DFT results

orthorhombic Sr₃Zn₃In (Cmcm, orthorhombic) | r2SCAN | reflectance (450 nm): 56 % | reflectance (550 nm): 61 % | reflectance (633 nm): 66 % | reflectance (650 nm): 66 %
tetragonal La₄Ir₂Pt (I4̄2d, tetragonal) | r2SCAN | reflectance (450 nm): 50 % | reflectance (550 nm): 42 % | reflectance (633 nm): 46 % | reflectance (650 nm): 50 %
tetragonal Zr₂CuAu (P4mm, tetragonal) | r2SCAN | reflectance (450 nm): 60 % | reflectance (550 nm): 56 % | reflectance (633 nm): 53 % | reflectance (650 nm): 52 %
rhombohedral Zr₂MnFe₃ (R3̄m, rhombohedral) | r2SCAN | reflectance (450 nm): 55 % | reflectance (550 nm): 60 % | reflectance (633 nm): 60 % | reflectance (650 nm): 60 %
monoclinic AuTe₂Se (C2/m, monoclinic) | r²SCAN+rVV10 | reflectance (450 nm): 81 % | reflectance (550 nm): 81 % | reflectance (633 nm): 82 % | reflectance (650 nm): 82 %
Pd3Pt3Cu2 (Pmmm) | r2SCAN | reflectance (450 nm): 69 % | reflectance (550 nm): 70 % | reflectance (633 nm): 74 % | reflectance (650 nm): 74 %
tetragonal Pd₄AgZn₁₅ (P4/mmm, tetragonal) | r2SCAN | reflectance (450 nm): 60 % | reflectance (550 nm): 67 % | reflectance (633 nm): 70 % | reflectance (650 nm): 71 %
tetragonal W₄SiB (P4/mcc, tetragonal) | r2SCAN | reflectance (450 nm): 52 % | reflectance (550 nm): 54 % | reflectance (633 nm): 52 % | reflectance (650 nm): 52 %
FeRh2O6 (P-31m) | r²SCAN+U | reflectance (450 nm): 26 % | reflectance (550 nm): 28 % | reflectance (633 nm): 29 % | reflectance (650 nm): 29 %
Zr5Pb3Ge (P63/mcm) | r2SCAN | reflectance (450 nm): 45 % | reflectance (550 nm): 48 % | reflectance (633 nm): 52 % | reflectance (650 nm): 52 %
orthorhombic PdAu₃ (Pmmn, orthorhombic) | r2SCAN | reflectance (450 nm): 51 % | reflectance (550 nm): 56 % | reflectance (633 nm): 58 % | reflectance (650 nm): 58 %
Ta2W3Mo2 (C2/m) | r2SCAN | reflectance (450 nm): 54 % | reflectance (550 nm): 55 % | reflectance (633 nm): 58 % | reflectance (650 nm): 59 %